First-principles data

crystal, space group, functional, result
Al2MnNi, P4/mmm, PET-OMat-S (machine-learned potential), unit cell volume (Z = 1) 50.31 Å³
Co2PdSi2, P4/mbm, r2SCAN+rVV10, unit cell volume 114.4 Å³; number of formula units Z 2
hexagonal W3MoO8, P-6m2, rVV10, unit cell volume 140.6 Å³; number of atoms in the cell 12
trigonal GaPGeS, P3m1, DFT (LDA), unit cell volume 83.33 Å³; number of atoms in the cell 4